- Ca6Mg2O (111) in Fm-3m, film 17.5 angstroms in thickness: HISS (remark: doubtful: it includes the strain energy of another functional's geometry) surface formation energy 0.63 J m⁻²
- Al6Si5 in R-3c: r²SCAN softest optical mode frequency at q = 0 (negative if unstable) 72.78 cm⁻¹